Calculated properties

Calculations on an As_Al center in Ba3Al3As5 [R-3c, rhombohedral] (36f site at (0.03, 0.48, 0.05)) with r²SCAN+rVV10 with HSE06 band edges yield a transition level above valence band (+2/+1) of 0.17 eV, a transition level below conduction band (+2/+1) of 1.78 eV, a transition level above valence band (+1/0) of 0.17 eV, a transition level below conduction band (+1/0) of 1.78 eV, a transition level above valence band (0/-1) of 1.22 eV and a transition level below conduction band (0/-1) of 0.72 eV.